At the r2SCAN level, a self-trapped electron in DyPS₄ in I4₁/acd shows a trapping energy E_trap of 0.24 eV, an energy level below the conduction band minimum of 1.31 eV and a strain energy of the distorted lattice of 1.07 eV.
According to r2SCAN, a self-trapped electron in Sc₂(SeO₃)₃ in P6₃/m has a trapping energy E_trap of 0.52 eV, an energy level below the conduction band minimum of 2.92 eV and a strain energy of the distorted lattice of 2.40 eV.
According to r2SCAN, a self-trapped hole in Hg₂ZnS₃ in Cmc2₁ (remark: no self-trapped carrier was found) has a trapping energy E_trap of 0.00 eV.
At the r2SCAN+rVV10 level, a self-trapped hole in CdZnTe2 in P3m1 (remark: no self-trapped carrier was found) shows a trapping energy E_trap of 0.00 eV.
According to r2SCAN, a self-trapped electron in CaGa2As2 in R-3m (remark: no self-trapped carrier was found) has a trapping energy E_trap of 0.00 eV.
According to r2SCAN, a self-trapped hole in RbNdMo2O8 in Pbcn has a trapping energy E_trap of 0.89 eV, an energy level above the valence band maximum of 2.34 eV and a strain energy of the distorted lattice of 1.45 eV.
According to r2SCAN, a self-trapped hole in ScAlO3 perovskite in Pnma has a trapping energy E_trap of 0.43 eV, an energy level above the valence band maximum of 1.77 eV and a strain energy of the distorted lattice of 1.34 eV.
According to r2SCAN, a self-trapped electron in LaCuSe₂ in P2₁/c (remark: no self-trapped carrier was found) has a trapping energy E_trap of 0.00 eV.
At the r2SCAN+rVV10 level, a self-trapped electron in BaTe in P63/mmc (remark: no self-trapped carrier was found) shows a trapping energy E_trap of 0.00 eV.